Calculated properties

compound; symmetry; theory; result
HfCuSn; F-43m; DFT (r2SCAN); unit-cell volume (Z = 4) 233.9 Å³
Gd6Mg2Zn; No. 139; DFT (PBE); "volume of the unit cell 522.5 Å³; number of atoms in the cell 18"
AsF5; I4/m; CHGNet 0.3.0+D3(BJ) (machine-learned potential); unit cell volume (Z = 2) 167.5 Å³
ordered CaMg0.5Cd1.5Ag2; No. 115; PET-MAD-S 1.6 (machine-learned potential); "cell volume V 231.7 Å³; number of atoms in the cell 10"
Cs4SnPb3I12; Pm; DFT (PBE); unit-cell volume (20 atoms) 963.8 Å³
Ge4SiC3; P-6m2; r2SCAN+rVV10; conventional cell volume (Z = 1) 146.5 Å³
InGaAlAs3; Imm2; DFT (PBEsol); unit-cell volume (Z = 2) 293.5 Å³
Nb4Au; Fmmm; BEEF-vdW; cell volume (Z = 4) 362.1 Å³
Sn2Ge5Se5Te2; No. 44; PET-MAD-S 1.6 (machine-learned potential); unit-cell volume (Z = 2) 730.4 Å³
Ga2In2B2AsSb5; No. 25; PET-OMAD-S (machine-learned potential); unit cell volume (Z = 1) 302.8 Å³
Ga5N2P2As; No. 20; DFT (r2SCAN); "conventional cell volume 665.8 Å³; number of atoms in the cell 40"
LiCu7Sb8F48; Fm-3m; DFT (r2SCAN); "conventional cell volume 4168 Å³; number of atoms in the cell 256; volume per atom 16.28 Å³"
cubic BaFeO3; No. 221; hybrid DFT (HSE06); "cell volume V 61.17 Å³; number of formula units Z 1; volume per atom 12.23 Å³"
BaHgO2; No. 166; r2SCAN+rVV10; unit-cell volume (hexagonal axes, Z = 3) 280.6 Å³
Ag6Zn2Si; P-62m; DFT (r2SCAN); "unit-cell volume (Z = 1) 145.3 Å³; volume per atom 16.15 Å³"
LiBa2CuAs2; No. 187; DFT (r2SCAN); "unit cell volume 156.2 Å³; number of formula units Z 1"
NaCu4S4; No. 164; PET-OMat-S (machine-learned potential); volume of the conventional unit cell (Z = 1) 153.6 Å³
Fr5IBr4; No. 71; r2SCAN+rVV10; "unit cell volume 1039 Å³; number of formula units Z 2; volume per atom 51.94 Å³"
Nb3SbTe3; No. 176; DFT (r2SCAN); "volume of the conventional unit cell (14 atoms) 364.7 Å³; volume per atom 26.05 Å³"
PbSnTe2; P4/mmm; r2SCAN+rVV10; cell volume (4 atoms) 132.0 Å³
NbNi4In; No. 63; DFT (r2SCAN); "unit-cell volume 326.4 Å³; number of formula units Z 4"
CaTiNi2; No. 123; DFT (LDA); "unit-cell volume 61.00 Å³; number of formula units Z 1; volume per atom 15.25 Å³"
AgCu2Sn; No. 225; PET-MAD-S 1.6 (machine-learned potential); "unit cell volume 250.6 Å³; number of atoms in the cell 16"
Sn4SSeTe6; Pm; rev-vdW-DF2; "volume of the unit cell 354.2 Å³; number of formula units Z 1"
KLiSiF6; No. 186; r2SCAN0; "unit cell volume 448.6 Å³; number of atoms in the cell 36"
D022 TaAl3; I4/mmm; r2SCANh; volume of the conventional unit cell (8 atoms) 124.6 Å³
FeCoAl4; No. 141; DFT (r2SCAN); "unit-cell volume (24 atoms) 302.6 Å³; volume per atom 12.61 Å³"
Ba6ZrSe5S3; No. 42; SG4; "unit cell volume 2046 Å³; number of atoms in the cell 60; volume per atom 34.10 Å³"
ordered PbS0.5Te0.5; No. 123; MACE-MPA-0 (machine-learned potential); cell volume V (4 atoms) 127.0 Å³
NaSbF4; No. 14; r2SCAN+rVV10; "unit cell volume 352.1 Å³; number of formula units Z 4"
Ca6Pt5; No. 71; DFT (r2SCAN); volume of the conventional unit cell (22 atoms) 500.9 Å³
Nb2SnB3; Immm; DFT (r2SCAN); unit cell volume (Z = 8) 632.6 Å³